Computed values

Within DFT-r2SCAN, CeP5 (#11) is found to have an energy above the convex hull of 0.0 meV/atom, a cohesive energy (E_coh) of 4.14 eV/atom and a crystal density of 3.86 g/cm3.

An oxygen vacancy defect (Vac_O) in BaSnGe3O9 (#188) (6k site at (0.4, 0.27, 0.25), growth conditions most favorable to the defect) was studied in r2SCAN with HSE06 band edges (remark: further charges may be stable; The perfect crystal gains by a distortion that a defect or a carrier set off in another calculation, so it is probably unstable at 0 K, and these numbers are for the undistorted form), where its E_form (E_F at midgap) equals 0.61 eV.

Within r2SCAN+rVV10, Sr3Sc2ZrAs6 (#12) is found to have an imaginary part of the dielectric constant due to interband transitions at 3 eV of 5.9 and an imaginary part of the dielectric constant due to interband transitions at 5 eV of 9.6.

Within DFT-HSE06, ordered BaTe0.5S0.5 (#194) is found to have a calculated minimum direct band gap of 2.70 eV, a calculated fundamental gap including spin–orbit effects of 2.05 eV and a calculated smallest same-k valence-to-conduction gap with SOC of 2.60 eV.

LaPt (#194) was studied in DFT-r2SCAN, where its θ_D^el equals 167.3 K.

Within r2SCAN+D4, ordered CdBr1.25Cl0.75 (#6) is found to have a ΔE_f of -1.30 eV/atom.

Ca4CmO(BO3)3 (#8) was studied in r2SCAN shifted to the HSE06 gap, where its long-wavelength refractive index equals 1.73, its ion-clamped dielectric constant equals 2.98, its n(589 nm) equals 1.74, its birefringence in the long-wavelength limit equals 0.023, its 589 nm birefringence equals 0.023 and its ν_d equals 58.

Within DFT-r2SCAN, BaCu2V2O8 (#122) is found to have a linear pressure coefficient of E_g of -40.0 meV/GPa, a calculated volume deformation potential of the band gap a_V of 2.61 eV, a calculated volume deformation potential of the minimum direct band gap of 2.80 eV, a fractional change in magnetic moment per fractional change in volume of 0.14 and a bulk modulus under hydrostatic loading of 65.2 GPa.

Within r2SCAN with spin–orbit coupling, electron carriers in CsSbS2 (#14) is found to have a S (600 K, doping 1e+18 cm⁻³) of -612 uV/K, a S (600 K, doping 1e+19 cm⁻³) of -414 uV/K, a S (600 K, doping 1e+20 cm⁻³) of -216 uV/K and a S (600 K, doping 1e+21 cm⁻³) of -37 uV/K.

Hf2Co6B (#225) ((001) biaxial strain, ε = +1.5%) was studied in r2SCAN-L, where its magnetic moment equals 0.31 μB/atom.

a ScBi2S4Cl(010) slab (#12) (5.9 Å thin film) was studied in r2SCAN+D3(BJ)-ATM, where its surface electron affinity χ equals 4.57 eV.

Within DFT-r2SCAN, rock salt InTe is found to have a mean density of states in a window of roughly ±0.2 eV centred on E_F of 0.480 states/eV per atom and an average electron speed at the Fermi level of 9.473 10⁵ m/s.

Within r2SCAN+rVV10, C11H9ClN4O4 (#2) is found to have an EFG tensor eigenvalue V_zz for Cl of 35.8 ×10²¹ V/m², an asymmetry parameter of the electric field gradient at Cl of 0.12, a magnitude of C_Q(Cl) of 70.7 MHz and a highest Cl NQR frequency of 35.4 MHz.

Within DFT-r2SCAN, Li3CeNp2Se6 (#12) is found to have a Ce local moment of 1.05 Bohr magnetons and a Np local moment of 3.73 Bohr magnetons.

Si2CGe (#42) was studied in DFT-HSE06, where its cell volume per atom equals 16.3 Å^3/atom.

Within DFT-r2SCAN, Pd2Ag5Au2 (#2) is found to have a ΔE_f of -0.10 eV/atom.

Within DFT-r2SCAN, W2IrPt (Pmm2) (1 + 1 superlattice) is found to have a mean density of states in a window of roughly ±0.4 eV centred on E_F of 0.497 states/eV per atom.

Within r2SCAN+D4, MgZn2InGaO6 (Pm) is found to have a ΔE_f of -2.03 eV/atom.

Mg4Ag (#87) was studied in DFT-r2SCAN, where its real permittivity ε′ at 633 nm equals -34 and its imaginary permittivity ε″ at 633 nm equals 18.

Within r2SCAN+U and HSE06, Ca2MnCrO6 (P-1) is found to have an ion-clamped dielectric constant of 6.83, a lattice contribution to the static dielectric constant of 40.0, a n of 2.61, a birefringence Δn of 0.074, a reflectance in the transparent region below the gap of 0.199 and an electronic polarizability of 16.4 Å³ per formula unit.

Within r2SCAN+U, Mn5V4O12 (#15) is found to have an energy above the convex hull of 10 meV/atom and a crystal density of 4.76 g/cm3.

Sc2PtCu2AuAl2 (#115) was studied in DFT-r2SCAN, where its cell volume per atom equals 15.8 Å^3/atom.

Ca2Rh5SnSi2 (P4/mbm) was studied in DFT-r2SCAN, where its Rh 4d orbital occupancy per atom equals 8.6, its centre of gravity of the occupied Rh 4d states with respect to the Fermi energy equals -2.68 eV, its Sn 5s orbital occupancy per atom equals 1.4, its centre of gravity of the occupied Sn 5s states with respect to the Fermi energy equals -8.10 eV, its Sn 5p orbital occupancy per atom equals 2.8 and its centre of gravity of the occupied Sn 5p states with respect to the Fermi energy equals -3.40 eV.

C18H17ClFNOS (#4) was studied in r2SCAN+rVV10 shifted to the HSE06 gap, where its long-wavelength refractive index equals 1.75, its ion-clamped dielectric constant equals 3.06, its n(589 nm) equals 1.79, its birefringence in the long-wavelength limit equals 0.096, its 589 nm birefringence equals 0.103 and its ν_d equals 24.